According to the study of a defect in DD-RSH-CAM (with r²SCAN's lattice and size correction), H in an interstitial position in MgTa2N4 (Cmcm, No. 63) has a DD-RSH-CAM defect formation energy of the +1 hydrogen interstitial at the valence band edge (relative to gaseous H2) of -0.68 eV.